1. RbSn2(AsO4)3 in R-3c: r²SCAN (remark: has imaginary modes) wavenumber of the most imaginary phonon mode -83 cm⁻¹, maximum phonon frequency 1009 cm⁻¹